First-principles data

crystal  space group  method  remark  result
Tl2CO3  C2/m  HSE06 hybrid DFT  -  conventional cell volume 500.8 Å³; number of formula units Z 4
Pd5La  P6/mmm, no. 191  GGA-PBE  -  unit cell volume 113.0 Å³; number of formula units Z 1
Re3Zr3O  Fd-3m, no. 227  r2SCAN meta-GGA  -  unit cell volume (Z = 16) 1830 Å³; volume per atom 16.34 Å³
Ni3Pd3Co  Imm2, no. 44  PET-OMat-S (machine-learned potential)  -  cell volume V 180.4 Å³; number of formula units Z 2
SnNi3Pt4  I4/mmm, no. 139  SevenNet-0 (machine-learned potential)  -  unit cell volume 233.5 Å³; number of atoms in the cell 16
Ni3Si4  R-3m, no. 166  SevenNet-l3i5 (machine-learned potential)  -  volume of the unit cell (hexagonal axes, 21 atoms) 270.7 Å³
YSm2LiTe5  C2/m, no. 12  r2SCAN meta-GGA  -  unit cell volume 1207 Å³; number of atoms in the cell 36; volume per atom 33.52 Å³
TiAsS2  P-3m1, no. 164  r2SCAN meta-GGA  -  volume of the unit cell 173.6 Å³; number of formula units Z 2
InSrO6I  P312, no. 149  r2SCAN+D3(BJ)-ATM  -  unit cell volume 132.1 Å³; number of atoms in the cell 9
IrSi2  Fm-3m, no. 225  MACE-MPA-0 (machine-learned potential)  -  cell volume V (Z = 4) 188.6 Å³
PdSrCl4  I4/mcm, no. 140  r2SCAN+rVV10  -  unit-cell volume (Z = 4) 599.8 Å³
W2PtAl3  R-3m  HSE06 hybrid DFT  -  unit-cell volume (hexagonal axes, Z = 3) 262.2 Å³
AlScGa4In2O12  P1, no. 1  GGA-PBEsol  -  unit-cell volume 223.9 Å³; number of atoms in the cell 20
SnTa  P6_3/mmc, no. 194  GGA-PBEsol  -  conventional cell volume (4 atoms) 106.8 Å³; volume per atom 26.71 Å³
Al3BP3Sb  Amm2, no. 38  GGA-PBEsol  -  unit cell volume 318.7 Å³; number of atoms in the cell 16
Ca2MgIn2  C2/m  r2SCAN meta-GGA  -  volume of the unit cell (20 atoms) 582.4 Å³
NbTiC2  P4/mmm, no. 123  PET-OMAD-S (machine-learned potential)  -  cell volume V (Z = 1) 41.96 Å³
Al2LiSc2  P4/mbm, no. 127  GAM  doubtful: it relaxed to a cell whose proportions differ from the given one's by over 8%  unit cell volume 188.0 Å³; number of formula units Z 2
MoSn7Ag16Se16S8  Pm, no. 6  r2SCAN+rVV10  -  unit cell volume (Z = 1) 1239 Å³
ZnPd12Mg3  P4/mmm, no. 123  r2SCAN meta-GGA  -  unit cell volume 240.3 Å³; number of atoms in the cell 16
Pt2Hf  I4/mmm, no. 139  r2SCAN meta-GGA  -  cell volume V 103.0 Å³; number of atoms in the cell 6
AgAuI2  I4/mcm  r2SCAN meta-GGA  -  unit cell volume 450.6 Å³; number of formula units Z 4
CoFeMnGe  P4_2/mmc, no. 131  revTPSS  -  cell volume 89.28 Å³; number of atoms in the cell 8
V3Ta2TiC6  P4mm  HSE12  -  volume of the unit cell (12 atoms) 117.2 Å³